With G₀W₀@r²SCAN, we obtain for ZrB [R-3m] a lifetime of electrons at 2 eV by G0W0 of 5.5 fs, an inelastic mean free path of electrons at 2 eV by G0W0 of 3.2 nm, an inelastic mean free path of electrons at 5 eV by G0W0 of 0.8 nm, a lifetime of holes at 2 eV by G0W0 of 3.1 fs and an inelastic mean free path of holes at 2 eV by G0W0 of 1.1 nm. With G₀W₀@r²SCAN, we obtain for L12 ScIn3 a lifetime of electrons at 2 eV by G0W0 of 7.0 fs, an inelastic mean free path of electrons at 2 eV by G0W0 of 2.6 nm, an inelastic mean free path of electrons at 5 eV by G0W0 of 1.0 nm, a lifetime of holes at 2 eV by G0W0 of 8.9 fs and an inelastic mean free path of holes at 2 eV by G0W0 of 9.1 nm. Calculations on Sc5Bi4Te [I4/m] with G₀W₀@r²SCAN yield a lifetime of electrons at 2 eV by G0W0 of 2.6 fs, an inelastic mean free path of electrons at 2 eV by G0W0 of 0.7 nm, an inelastic mean free path of electrons at 5 eV by G0W0 of 0.9 nm, a lifetime of holes at 2 eV by G0W0 of 13.1 fs and an inelastic mean free path of holes at 2 eV by G0W0 of 3.5 nm.